{"formula": "Ta12O29(AsO4)", "sg": "C2", "xc": "r2SCAN", "E_above_hull [meV per atom]": 25, "cohesive energy per atom [eV atom⁻¹]": 7.09, "DOS at EF [per eV per atom]": 0.17, "unenhanced Sommerfeld coefficient γ [mJ/(mol K²)]": 18.4, "calculated density [g/cm3]": 7.32, "SOC-corrected formation energy [eV atom⁻¹]": -2.908}
{"formula": "intermetallic Y6MgIn", "sg": "Pm-3", "xc": "r2SCAN", "E_above_hull [meV per atom]": 102, "cohesive energy per atom [eV atom⁻¹]": 3.72, "DOS at EF [per eV per atom]": 0.78, "unenhanced Sommerfeld coefficient γ [mJ/(mol K²)]": 14.72, "calculated density [g/cm3]": 4.68}